DFT results

compound & space group & system & method & remark & result & lab value \\
\hline
substitutional Y on the Ni site at the NiSi0.5Ge0.5(10-1)/Si0.5Ge0.5(111) interface & - & 0.94×10¹⁴ atoms/cm² & r2SCAN meta-GGA & another sort of site lies lower; an idealized interface; this method failed its lab check & impurity segregation energy (interface minus bulk NiSi0.5Ge0.5) -3.09 eV; change in n-type Schottky barrier height (doped − undoped) -0.05 eV & - \\
V4Ge2CN & P-3m1 & - & r2SCAN meta-GGA & - & EFG V_zz (N) 0.11 ×10²¹ V/m²; electric field gradient asymmetry η at the nitrogen nucleus 0.00; N quadrupolar coupling magnitude 0.055 MHz; highest ν_NQR(N) 0.041 MHz & - \\
non-crystalline As22Si12Te52.8Se13.2 & - & - & a learned potential & - & mass density 4.792 g cm⁻³; atomic density 29.552 atoms/nm³; mean number of nearest neighbours per atom 2.544 & - \\
RhPt2Sn4 & R-3m & (0001) surface, slab: large & learned potential, on a structure that it relaxed and DFT didn't & - & OH adsorption energy from a machine learning potential (structure relaxed with that potential, not DFT) -0.03 eV; OOH adsorption energy from a machine learning potential (structure relaxed with that potential, not DFT) 3.58 eV; E_ads(OH) − E_ads(OOH) (MLIP energies, MLIP-relaxed geometry, no DFT relaxation) -3.61 eV & - \\
Hf3Zn7Al2 & #166 & - & r2SCAN meta-GGA & - & C11 217 GPa; C12 63.2 GPa; C13 75.8 GPa; C33 201 GPa; C44 77.4 GPa; C14 -3.2 GPa & - \\
SrTb2S4 & #62 & - & HSE06 hybrid DFT & - & electronic contribution to the dielectric constant 5.33; refractive index (RI) 2.31; refractive index anisotropy (Δn) 0.069; electronic zero-frequency reflectivity R(0) 0.156; electronic polarizability volume 24.5 Å³ per formula unit & - \\
Fe3SnTe2 & #194 & - & rVV10 & - & average volume per atom 22 Å³/atom & - \\
cubic perovskite KCoF3 & - & - & r²SCAN+U and HSE06 & - & electronic contribution to the dielectric constant 2.26; ε_ionic 4.86; refractive index (RI) 1.50; refractive index anisotropy (Δn) 0.000; electronic zero-frequency reflectivity R(0) 0.040; electronic polarizability volume 4.73 Å³ per formula unit & electronic permittivity 2.25 (cubic perovskite), refractive index 1.475 (at 589 nm) \\
Sr10O(PO4)6 & #143 & - & r2SCAN meta-GGA & - & m_e* in the ab plane 1.1 m₀; electron effective mass along the c axis 0.85 m₀ & - \\
ZnBeO2 & #122 & - & r2SCAN meta-GGA & - & Pugh's ratio B/G 2.07; longitudinal wave speed c_L 7.81 km/s; transverse elastic wave velocity v_t 4.24 km/s; average speed of sound 4.73 km/s; T_Debye 678 K; κ_L,min 2.1 W/(m·K) & - \\
Hf2ZnN & R-3m & - & r2SCAN meta-GGA & - & C11 310 GPa; C12 68.2 GPa; C13 99.0 GPa; C33 237 GPa; C44 98.7 GPa; C14 45.8 GPa & - \\
YCrTeO6 & #163 & at a temperature of 300 K & r²SCAN+U & - & frequency ω at which the normalized cumulative κ_L of 100 nm grains reaches 50% 98 cm⁻¹; frequency ω at which the normalized cumulative κ_L of 100 nm grains reaches 90% 260 cm⁻¹ & - \\
Ba3WO6 & #225 & O 1s XPS peak & HSE06 hybrid DFT & - & electron binding energy with the valence band edge E_v taken as zero 526.16 eV & - \\
Hf2ZrNi4Bi4 & #121 & at a temperature of 300 K & r2SCAN meta-GGA & - & median mean free path (MFP) of heat-conducting phonons 97 nm; median heat-carrier speed 2.1 km/s; median lifetime of the phonons responsible for heat conduction 44 ps & - \\
Y3Mg3PdGa2(10-10) & #189 & Y-terminated, with Ga beneath & r2SCAN meta-GGA & - & electron work function 3.2 eV & - \\
Sc7Co8Sn7 & R3 & - & r2SCAN meta-GGA & - & shear modulus G 56 GPa; modulus of elasticity 138 GPa & - \\